Calculated properties

With r²SCAN+U, we obtain for Co3Ti3Te2O16 [Cm] an effective density of valence states at 300 K of 2.6e+20 per cm³, a distance to the next valence band of its spin of 0.15 eV and a distance to the valence top of the other spin of 0.05 eV. Calculations on NaMnCrCl6 [P-31c] with r²SCAN+U yield an effective density of valence states at 300 K of 3.8e+20 per cm³, a distance to the next valence band of its spin of 0.00 eV and a distance to the valence top of the other spin of 0.90 eV.